- NiPdIn4 in P4/mmm: PET-OMat-S (machine-learned potential) unit-cell volume (Z = 1) 128.1 Å³
- HfPt2S2Se4 in Cm: DFT (LDA) cell volume V (18 atoms) 366.1 Å³
- SrPbMgH6 in P3m1: DFT-HSE06 conventional cell volume (9 atoms) 111.7 Å³
- TaW2Mo3C6 in P3m1: DFT-r2SCAN unit-cell volume 127.0 Å³, number of formula units Z 1, volume per atom 10.59 Å³
- Au2B in Pnnm: r2SCAN+SOC unit cell volume 92.38 Å³, number of atoms in the cell 6, volume per atom 15.40 Å³
- Pb4SnGe in P4/mmm: DFT-PBE volume of the conventional unit cell 200.5 Å³, number of formula units Z 1
- C15 YIr2: rVV10 volume of the conventional unit cell 448.1 Å³, number of atoms in the cell 24, volume per atom 18.67 Å³
- w-boron arsenide: DFT-PBEsol unit cell volume 54.45 Å³, number of formula units Z 2
- ordered PbS0.75Te0.25 in R-3m: DFT-PBEsol volume of the unit cell (hexagonal axes) 658.9 Å³, number of atoms in the cell 24
- Tl3In2F7 in Amm2: DFT-r2SCAN unit cell volume 445.2 Å³, number of atoms in the cell 24
- Sc6Zn2CO in Fm-3m: AM05 unit cell volume 676.1 Å³, number of atoms in the cell 40
- In3GaAl2P6 in P3m1: DFT (LDA) unit cell volume 268.3 Å³, number of formula units Z 1